First-principles data

InCrS$_{3}$ (space group No. 11) / r²SCAN+rVV10 / barycentre of the filled part of the S 3p band referenced to the valence band edge E$_{v}$: -2.77 eV
Pnnm OsP$_{2}$ (010) on a P6$_{3}$/mmc MoSe$_{2}$ (0001) substrate / r²SCAN+rVV10 / W$_{sep}$: 0.42 J m⁻² / shortest interatomic distance across the interface: 3.22 angstrom / interface dipole: 0.12 eV